Calculated properties

Formula  Symmetry  Functional  Formation energy referenced to the P63mc phases of BP and BAs [meV/atom]
B4As3P  P63mc, #186  HSE  6.083